Computed values

r2SCAN+rVV10 run on GeSiS3 in P21/c finished: √⟨u_a²⟩ of S at 298 K = 0.119 angstrom, RMS atomic displacement (S, b axis, 298 K) = 0.141 angstrom, S c-axis RMS displacement at 298 K = 0.110 angstrom
r²SCAN run on Rb2Li2GeO4 in P-1 finished: √⟨u_a²⟩ of Ge at 298 K = 0.081 angstrom, RMS atomic displacement (Ge, b axis, 298 K) = 0.087 angstrom, Ge c-axis RMS displacement at 298 K = 0.092 angstrom, √⟨u_a²⟩ of O at 298 K = 0.107 angstrom, RMS atomic displacement (O, b axis, 298 K) = 0.117 angstrom, O c-axis RMS displacement at 298 K = 0.116 angstrom
r2SCAN+U run on ScZrV2O6 in P1 finished: √⟨u_a²⟩ of V at 298 K = 0.062 angstrom, RMS atomic displacement (V, b axis, 298 K) = 0.061 angstrom, V c-axis RMS displacement at 298 K = 0.062 angstrom, √⟨u_a²⟩ of O at 298 K = 0.071 angstrom, RMS atomic displacement (O, b axis, 298 K) = 0.071 angstrom, O c-axis RMS displacement at 298 K = 0.073 angstrom
r²SCAN run on Ba3W2O9 in R-3c finished: Ba c-axis RMS displacement at 298 K = 0.127 angstrom, √⟨u_⊥c²⟩ of Ba at 298 K = 0.093 angstrom, W c-axis RMS displacement at 298 K = 0.102 angstrom, √⟨u_⊥c²⟩ of W at 298 K = 0.080 angstrom, O c-axis RMS displacement at 298 K = 0.123 angstrom, √⟨u_⊥c²⟩ of O at 298 K = 0.102 angstrom
r²SCAN run on CoNb3S6 in P6322 finished: Co c-axis RMS displacement at 298 K = 0.076 angstrom, √⟨u_⊥c²⟩ of Co at 298 K = 0.084 angstrom, Nb c-axis RMS displacement at 298 K = 0.067 angstrom, √⟨u_⊥c²⟩ of Nb at 298 K = 0.061 angstrom, S c-axis RMS displacement at 298 K = 0.071 angstrom, √⟨u_⊥c²⟩ of S at 298 K = 0.070 angstrom
r2SCAN+U run on Ag3FeV2O8 in C2/c finished: √⟨u_a²⟩ of V at 298 K = 0.082 angstrom, RMS atomic displacement (V, b axis, 298 K) = 0.086 angstrom, V c-axis RMS displacement at 298 K = 0.098 angstrom, √⟨u_a²⟩ of O at 298 K = 0.116 angstrom, RMS atomic displacement (O, b axis, 298 K) = 0.111 angstrom, O c-axis RMS displacement at 298 K = 0.120 angstrom
r2SCAN+U run on ZnNiMnF6 in P-31c finished: Zn c-axis RMS displacement at 298 K = 0.102 angstrom, √⟨u_⊥c²⟩ of Zn at 298 K = 0.081 angstrom, Ni c-axis RMS displacement at 298 K = 0.091 angstrom, √⟨u_⊥c²⟩ of Ni at 298 K = 0.077 angstrom, Mn c-axis RMS displacement at 298 K = 0.081 angstrom, √⟨u_⊥c²⟩ of Mn at 298 K = 0.086 angstrom
r²SCAN run on Fe5Ni4 in I4/mmm finished: Fe c-axis RMS displacement at 298 K = 0.069 angstrom, √⟨u_⊥c²⟩ of Fe at 298 K = 0.072 angstrom, Ni c-axis RMS displacement at 298 K = 0.073 angstrom, √⟨u_⊥c²⟩ of Ni at 298 K = 0.074 angstrom
r2SCAN+rVV10 run on cinnabar-type mercuric selenide finished: Hg c-axis RMS displacement at 298 K = 0.141 angstrom, √⟨u_⊥c²⟩ of Hg at 298 K = 0.157 angstrom, Se c-axis RMS displacement at 298 K = 0.120 angstrom, √⟨u_⊥c²⟩ of Se at 298 K = 0.123 angstrom
r²SCAN run on Ba2AgTeO6 in I4/m finished: Ag c-axis RMS displacement at 298 K = 0.092 angstrom, √⟨u_⊥c²⟩ of Ag at 298 K = 0.071 angstrom, Ba c-axis RMS displacement at 298 K = 0.101 angstrom, √⟨u_⊥c²⟩ of Ba at 298 K = 0.086 angstrom, Te c-axis RMS displacement at 298 K = 0.070 angstrom, √⟨u_⊥c²⟩ of Te at 298 K = 0.063 angstrom
r²SCAN run on Li2GaAlSe4 in I-4 finished: Se c-axis RMS displacement at 298 K = 0.115 angstrom, √⟨u_⊥c²⟩ of Se at 298 K = 0.109 angstrom
r²SCAN run on strontium pyroborate (Sr2B2O5) in P21/c finished: √⟨u_a²⟩ of O at 298 K = 0.116 angstrom, RMS atomic displacement (O, b axis, 298 K) = 0.090 angstrom, O c-axis RMS displacement at 298 K = 0.104 angstrom
r²SCAN run on CuMg(SeO4)2 in P21/c finished: √⟨u_a²⟩ of Cu at 298 K = 0.112 angstrom, RMS atomic displacement (Cu, b axis, 298 K) = 0.090 angstrom, Cu c-axis RMS displacement at 298 K = 0.077 angstrom, √⟨u_a²⟩ of Mg at 298 K = 0.087 angstrom, RMS atomic displacement (Mg, b axis, 298 K) = 0.087 angstrom, Mg c-axis RMS displacement at 298 K = 0.086 angstrom
r²SCAN run on Mg3Ta6O11 in P-3m1 finished: Mg c-axis RMS displacement at 298 K = 0.063 angstrom, √⟨u_⊥c²⟩ of Mg at 298 K = 0.070 angstrom, Ta c-axis RMS displacement at 298 K = 0.049 angstrom, √⟨u_⊥c²⟩ of Ta at 298 K = 0.048 angstrom, O c-axis RMS displacement at 298 K = 0.067 angstrom, √⟨u_⊥c²⟩ of O at 298 K = 0.068 angstrom
r²SCAN run on strontium metaniobate (SrNb2O6) in C2/m finished: √⟨u_a²⟩ of O at 298 K = 0.096 angstrom, RMS atomic displacement (O, b axis, 298 K) = 0.097 angstrom, O c-axis RMS displacement at 298 K = 0.098 angstrom
r²SCAN run on Ca2Mg(CO3)3 in P31c finished: Ca c-axis RMS displacement at 298 K = 0.095 angstrom, √⟨u_⊥c²⟩ of Ca at 298 K = 0.094 angstrom, Mg c-axis RMS displacement at 298 K = 0.096 angstrom, √⟨u_⊥c²⟩ of Mg at 298 K = 0.083 angstrom, C c-axis RMS displacement at 298 K = 0.096 angstrom, √⟨u_⊥c²⟩ of C at 298 K = 0.086 angstrom
r2SCAN+rVV10 run on Ag2HgGeTe3Se in Cm finished: √⟨u_a²⟩ of Ge at 298 K = 0.130 angstrom, RMS atomic displacement (Ge, b axis, 298 K) = 0.117 angstrom, √⟨u_a²⟩ of Te at 298 K = 0.161 angstrom, RMS atomic displacement (Te, b axis, 298 K) = 0.148 angstrom
r²SCAN run on Ca3IrO6 in P21/c finished: √⟨u_a²⟩ of O at 298 K = 0.091 angstrom, RMS atomic displacement (O, b axis, 298 K) = 0.088 angstrom, O c-axis RMS displacement at 298 K = 0.094 angstrom
r2SCAN+rVV10 run on CsY(SeO3)Cl2 in P21/c finished: √⟨u_a²⟩ of O at 298 K = 0.097 angstrom, RMS atomic displacement (O, b axis, 298 K) = 0.114 angstrom, O c-axis RMS displacement at 298 K = 0.199 angstrom
r²SCAN run on Ca5Ga3 in I4/mcm finished: Ca c-axis RMS displacement at 298 K = 0.135 angstrom, √⟨u_⊥c²⟩ of Ca at 298 K = 0.125 angstrom, Ga c-axis RMS displacement at 298 K = 0.136 angstrom, √⟨u_⊥c²⟩ of Ga at 298 K = 0.115 angstrom
r²SCAN run on AgBi2O4 in P4/ncc finished: Ag c-axis RMS displacement at 298 K = 0.095 angstrom, √⟨u_⊥c²⟩ of Ag at 298 K = 0.100 angstrom, Bi c-axis RMS displacement at 298 K = 0.103 angstrom, √⟨u_⊥c²⟩ of Bi at 298 K = 0.110 angstrom, O c-axis RMS displacement at 298 K = 0.116 angstrom, √⟨u_⊥c²⟩ of O at 298 K = 0.118 angstrom
r²SCAN run on Ba2Ge in Pnma finished: √⟨u_a²⟩ of Ba at 298 K = 0.148 angstrom, RMS atomic displacement (Ba, b axis, 298 K) = 0.151 angstrom, Ba c-axis RMS displacement at 298 K = 0.142 angstrom, √⟨u_a²⟩ of Ge at 298 K = 0.142 angstrom, RMS atomic displacement (Ge, b axis, 298 K) = 0.139 angstrom, Ge c-axis RMS displacement at 298 K = 0.136 angstrom
r²SCAN run on ScWN3 in P21/m finished: √⟨u_a²⟩ of N at 298 K = 0.079 angstrom, RMS atomic displacement (N, b axis, 298 K) = 0.072 angstrom, N c-axis RMS displacement at 298 K = 0.080 angstrom
r²SCAN run on AgRuTeO6 in P-31c finished: O c-axis RMS displacement at 298 K = 0.104 angstrom, √⟨u_⊥c²⟩ of O at 298 K = 0.089 angstrom
r2SCAN+rVV10 run on disilicon tritelluride (Si2Te3) in P-31m finished: Si c-axis RMS displacement at 298 K = 0.147 angstrom, √⟨u_⊥c²⟩ of Si at 298 K = 0.107 angstrom, Te c-axis RMS displacement at 298 K = 0.134 angstrom, √⟨u_⊥c²⟩ of Te at 298 K = 0.109 angstrom
r²SCAN run on Ba2MgB6O12 in R-3 finished: Ba c-axis RMS displacement at 298 K = 0.099 angstrom, √⟨u_⊥c²⟩ of Ba at 298 K = 0.086 angstrom, Mg c-axis RMS displacement at 298 K = 0.094 angstrom, √⟨u_⊥c²⟩ of Mg at 298 K = 0.082 angstrom, B c-axis RMS displacement at 298 K = 0.105 angstrom, √⟨u_⊥c²⟩ of B at 298 K = 0.078 angstrom
r2SCAN+U run on MnSc2CrO6 in P21/c finished: √⟨u_a²⟩ of Cr at 298 K = 0.054 angstrom, RMS atomic displacement (Cr, b axis, 298 K) = 0.053 angstrom, Cr c-axis RMS displacement at 298 K = 0.057 angstrom, √⟨u_a²⟩ of O at 298 K = 0.071 angstrom, RMS atomic displacement (O, b axis, 298 K) = 0.068 angstrom, O c-axis RMS displacement at 298 K = 0.077 angstrom
r2SCAN+rVV10 run on CsYCdSe3 in Cmcm finished: √⟨u_a²⟩ of Cd at 298 K = 0.112 angstrom, RMS atomic displacement (Cd, b axis, 298 K) = 0.143 angstrom, Cd c-axis RMS displacement at 298 K = 0.103 angstrom, √⟨u_a²⟩ of Se at 298 K = 0.105 angstrom, RMS atomic displacement (Se, b axis, 298 K) = 0.116 angstrom, Se c-axis RMS displacement at 298 K = 0.105 angstrom
r²SCAN run on Al7BN8 in Cm finished: √⟨u_a²⟩ of Al at 298 K = 0.057 angstrom, RMS atomic displacement (Al, b axis, 298 K) = 0.054 angstrom, Al c-axis RMS displacement at 298 K = 0.055 angstrom, √⟨u_a²⟩ of B at 298 K = 0.061 angstrom, RMS atomic displacement (B, b axis, 298 K) = 0.069 angstrom, B c-axis RMS displacement at 298 K = 0.064 angstrom
r2SCAN+rVV10 run on BaTb2S4 in Pnma finished: √⟨u_a²⟩ of S at 298 K = 0.093 angstrom, RMS atomic displacement (S, b axis, 298 K) = 0.085 angstrom, S c-axis RMS displacement at 298 K = 0.092 angstrom
r2SCAN+rVV10 run on Rb2Ba3Cu2Sb2S10 in C2/m finished: √⟨u_a²⟩ of Cu at 298 K = 0.152 angstrom, RMS atomic displacement (Cu, b axis, 298 K) = 0.129 angstrom, Cu c-axis RMS displacement at 298 K = 0.137 angstrom, √⟨u_a²⟩ of Sb at 298 K = 0.110 angstrom, RMS atomic displacement (Sb, b axis, 298 K) = 0.109 angstrom, Sb c-axis RMS displacement at 298 K = 0.119 angstrom
r²SCAN run on MgAl(HPO4)(PO4)·2H2O in P21 finished: √⟨u_a²⟩ of O at 298 K = 0.111 angstrom, RMS atomic displacement (O, b axis, 298 K) = 0.107 angstrom, O c-axis RMS displacement at 298 K = 0.113 angstrom